First-principles data

Pt3Zn3Sn2 (space group Pm) by DFT-PBEsol => unit cell volume 135.1 Å³, number of formula units Z 1, volume per atom 16.89 Å³
FePd (space group R-3m) by MEAM (force field) => unit cell volume (hexagonal axes) 82.11 Å³, number of formula units Z 3
CdZnS2 (space group I-42d) by MACE-MPA-0 (machine-learned potential) => unit cell volume 367.6 Å³, number of atoms in the cell 16, volume per atom 22.97 Å³
Li2MgZnAs2 (space group P-4m2) by DFT (LDA) => unit cell volume 105.2 Å³, number of atoms in the cell 6
beta-FeB by vdW-DF3-opt2 => unit cell volume (Z = 4) 62.72 Å³
AuAlS2 (space group C2/c) by PET-OMat-S (machine-learned potential) => unit cell volume (16 atoms) 310.8 Å³
Ca2Ge2PAs3 (space group C2) by DFT-HSE06 => unit cell volume 401.7 Å³, number of atoms in the cell 16
Mg3Cd2ZnTe6 (space group P-4m2) by PET-MAD-S 1.6 (machine-learned potential) => unit cell volume (12 atoms) 399.0 Å³, volume per atom 33.25 Å³
YbH4N2 (space group I41/amd) by DFT-PBEsol => unit cell volume (28 atoms) 254.9 Å³, volume per atom 9.102 Å³
TaNb2W5 (space group Cmcm) by DFT-PBEsol => unit cell volume 520.6 Å³, number of atoms in the cell 32
BaBi2MgO6 (space group R3) by DFT-HSE06 => unit cell volume (hexagonal axes) 426.9 Å³, number of atoms in the cell 30
Pd5CuCd4 (space group P4/mmm) by PET-OMat-S (machine-learned potential) => unit cell volume 167.5 Å³, number of formula units Z 1